First-principles data

With r2SCAN, we obtain for Co2Pt3Ti4 (P-3m1, #164) a principal EFG component Vzz at the Co site of -0.74 ×10²¹ V/m², an EFG asymmetry parameter η at the Co site of 0.00, a magnitude of the Co quadrupole coupling constant of 7.49 MHz and a frequency of the uppermost Co NQR line of 1.60 MHz. Calculations on a calcium-on-yttrium substitution (CaY) in ThSi2-type Si2Y (1-in-10 replacement) with r2SCAN yield an a of 4.012 Å, a lattice constant c of 14.35 Å, an average distance from the dopant site to its 12 nearest neighbors of 3.103 Å and a change in average atomic volume of 0.672 %. Calculations on Na2CeCu2Se4 (C2/m) with r2SCAN yield a principal EFG component Vzz at the Na site of 0.39 ×10²¹ V/m², an EFG asymmetry parameter η at the Na site of 0.35, a magnitude of the Na quadrupole coupling constant of 0.993 MHz, a frequency of the uppermost Na NQR line of 0.507 MHz, a principal EFG component Vzz at the Cu site of 1.33 ×10²¹ V/m² and an EFG asymmetry parameter η at the Cu site of 0.62. With r2SCAN, we obtain for a self-trapped hole polaron in Cs3LiO16Ti7 (P1, #1) an E_trap of 0.66 eV, an energy level above the valence band maximum of 2.02 eV and a distortion energy E_dist of 1.36 eV. Calculations on LiS2Sb (R-3, #148) with HSE06 yield a calculated direct gap Eg^dir of 2.35 eV, a calculated Eg^SOC of 1.92 eV and a calculated lowest direct energy gap with spin–orbit effects of 2.34 eV. With MACE-MPA-0 (machine-learned potential), we obtain for Au2Ba3P4Zn2 (P-3m1, #164) a ΔHf of -0.77 eV per atom. Calculations on CuIrO4 (Cmmm) with r2SCAN yield a Pugh's ductility index (B/G) of 2.44, a P-wave velocity VP of 6.12 km s⁻¹, a transverse elastic wave velocity vt of 3.15 km s⁻¹, a Debye-averaged speed of sound of 3.53 km s⁻¹, a Debye temperature (ΘD) of 485 K and a minimum lattice thermal conductivity κ_min of 1.5 W/(m·K). With r²SCAN shifted to the HSE06 gap, we obtain for AgMn2InS4 (I-42m) a calculated E_onset − Eg of 0.07 eV, a photon energy at which the direct absorption coefficient reaches 10 μm⁻¹ of 3.40 eV, an absorption coefficient at 589 nm from direct transitions of 0.00 per μm and an ideal solar cell efficiency for a 0.5 μm thick absorber with direct absorption only of 8.4 %. Calculations on Hf2K2MgTe6 (C2/m, #12) with r²SCAN+rVV10 yield a magnitude of the Mg quadrupole coupling constant of 1.44 MHz, a frequency of the uppermost Mg NQR line of 0.433 MHz, a principal EFG component Vzz at the Hf site of -4.21 ×10²¹ V/m², an EFG asymmetry parameter η at the Hf site of 0.26, a magnitude of the Hf quadrupole coupling constant of 343 MHz and a frequency of the uppermost Hf NQR line of 72.9 MHz. With r2SCAN, we obtain for AgBa8Ga2 (C2/m, #12) an elastic tensor component C11 of 19.8 GPa, an elastic tensor component C12 of 10.0 GPa, an elastic tensor component C13 of 9.5 GPa, an elastic tensor component C22 of 26.7 GPa, an elastic tensor component C23 of 9.3 GPa and an elastic tensor component C33 of 22.6 GPa. Calculations on Br3GaLi (P21/m, #11) with r²SCAN and r²SCAN+rVV10 yield a highest LO frequency of the IR-active modes of 317 cm⁻¹. Calculations on O20Sn9Ti (C2/m, #12) with HSE06 yield an electronic contribution to the dielectric constant of 4.09, a refraction index of 2.02, a Δn of 0.117, a R (below Eg) of 0.114 and a clamped-ion polarisability of 43.3 Å³ per formula unit. Calculations on Ge3InTe (R-3m, #166) with r²SCAN+rVV10 yield a density of 5.56 g/cm³, an E_compound − E_competing phases of 32 meV per atom and an E_coh of 3.61 eV per atom. Calculations on GeNiTi (P4/nmm, #129) with HSE06 yield a calculated energy band gap of 0.00 eV. Calculations on BaGe2Zn3 (C2/m, #12) with r2SCAN yield an average interband contribution to Im(ε) in the 800–2500 nm range of 32. Calculations on C2H7N4O5PZn (P21/c, #14) with r²SCAN+rVV10 yield a compression modulus of 38 GPa. With r2SCAN, we obtain for Sr2PtH6 (Cmce) a largest phonon frequency in the Brillouin zone of 2056 cm⁻¹, a mean phonon frequency of 700 cm⁻¹, a ΘD from the first moment of the phonon DOS of 1343 K, a maximum phonon gap of 330 cm⁻¹, a ZPE of 130.2 meV per atom and a constant-volume specific heat capacity at 298 K of 0.306 J/g·K. With HSE06, we obtain for a nitrogen-on-tellurium substitution (NTe) in Ag2La2O2SeTe (P4mm, #99) a (−/+) transition level above the valence band of 0.63 eV and a (−/+) transition level below the conduction band of 1.42 eV. With optB88-vdW, we obtain for a Hf6NZr2(1 1 1) slab (Fm-3m, #225) (t_film = 20.6 Å) a calculated energy band gap of 0.00 eV. Calculations on Pt6Y5 (Cmmm, #65) with r2SCAN yield an interband imaginary permittivity ε″ at 3 eV of 16 and an interband imaginary permittivity ε″ at 5 eV of 7.1. With HSE06, we obtain for Bi2InGaO6 (P21/c) a calculated energy band gap of 3.98 eV. Calculations on Co2MnSe4 (C2/m, #12) (at a temperature of 300 K) with r2SCAN yield a κ-weighted median phonon group velocity for transport along the most conductive direction of 1.8 km s⁻¹ and a median lifetime of the phonons responsible for heat conduction along the easiest heat-flow direction of 6.2 ps. With r²SCAN+rVV10, we obtain for Ba2CuHfSe5 (Cmc21, #36) a (ρλ)_max (worst transport axis) of 290 ×10⁻¹⁶ Ω m². With vdW-DF2, we obtain for ScRuZn5 (P4/mmm) (on the lattice of ScRuAl5) a DOS within ~0.2 eV of EF of 0.712 states/eV per atom. Calculations on melt-quenched amorphous Bi0.67Zr0.33O1.665 with r²SCAN with HSE06's shift (remark: a learned potential made the glass) yield a calculated Tauc gap of 3.278 eV and a refractive index at 633 nm of 2.334. With r2SCAN, we obtain for the (112) surface of YPdPtSi2 (P4/nmm) (ending in PtSi over Y2Pd2Si2) a specific surface energy of 1.36 J m⁻². Calculations on CuK2NbS4 (Fddd, #70) with r²SCAN+rVV10 yield a linear pressure coefficient of Eg of -8.0 meV/GPa, a calculated band gap volume deformation potential of 0.18 eV, a calculated derivative of the smallest direct gap with respect to ln V of -0.11 eV and a bulk modulus of 22.8 GPa. With r2SCAN, we obtain for Co2SnY2 (Cmmm, #65) a principal EFG component Vzz at the Y site of -2.28 ×10²¹ V/m², an EFG asymmetry parameter η at the Y site of 0.28, a principal EFG component Vzz at the Co site of -3.19 ×10²¹ V/m², an EFG asymmetry parameter η at the Co site of 0.61, a magnitude of the Co quadrupole coupling constant of 32.4 MHz and a frequency of the uppermost Co NQR line of 6.67 MHz. With r2SCAN, we obtain for the (100) surface of Rb5Cl4I (I4/mmm) (9.6 Å film) a calculated energy band gap of 3.81 eV. With r²SCAN with HSE06 band edges, we obtain for interstitial O in Sr2Hf3O8 (C2/m) (in the growth that favours it most) an E_f(q = +2, EF = E_VBM) of 0.43 eV, an E_f(q = +1, EF = E_VBM) of 0.99 eV, an E_f(q = 0, EF = E_VBM) of 1.91 eV, an E_f(q = -1, EF = E_VBM) of 4.54 eV and an E_f(q = -2, EF = E_VBM) of 8.05 eV. With r2SCAN, we obtain for Li3NbO4 (P2/c, #13) a single-axis rms displacement u_rms (Li, 0 K) of 0.090 Å, a single-axis rms displacement u_rms (Nb, 0 K) of 0.034 Å and a single-axis rms displacement u_rms (O, 0 K) of 0.055 Å. With r2SCAN, we obtain for LaPd5Au2 (I4/mmm) a R(450 nm) of 51 %, a R(550 nm) of 55 %, a R(633 nm) of 58 % and a R(650 nm) of 58 %.